Simulation summary

Within HSE06 hybrid DFT, manganese tetrafluoride (MnF4) [I41md] is found to have a largest sphere-integrated Mn moment magnitude of 2.43 Bohr magnetons.

CsCu2NiCl8 [P-3] was studied in HSE06 hybrid DFT, where its largest sphere-integrated Ni moment magnitude equals 1.54 Bohr magnetons, its largest sphere-integrated Cu moment magnitude equals 0.69 Bohr magnetons and its largest sphere-integrated Cl moment magnitude equals 0.20 Bohr magnetons.

Within HSE06 hybrid DFT, RbTl2MoBr8 [P2/m] is found to have a largest sphere-integrated Mo moment magnitude of 1.98 Bohr magnetons, a largest sphere-integrated Tl moment magnitude of 0.20 Bohr magnetons and a largest sphere-integrated Br moment magnitude of 0.10 Bohr magnetons.

Rb3Cu2CdCl9 [P-3m1] was studied in HSE06 hybrid DFT, where its largest sphere-integrated Cu moment magnitude equals 0.69 Bohr magnetons.